Simulation summary

[r2SCAN] α-IrSn4: per-axis rms displacement of Ir atoms from equilibrium at 298 K = 0.069 Å, per-axis rms displacement of Sn atoms from equilibrium at 298 K = 0.087 Å
[r2SCAN] K2HgO2 [No. 139]: per-axis rms displacement of K atoms from equilibrium at 298 K = 0.129 Å, per-axis rms displacement of Hg atoms from equilibrium at 298 K = 0.122 Å, per-axis rms displacement of O atoms from equilibrium at 298 K = 0.134 Å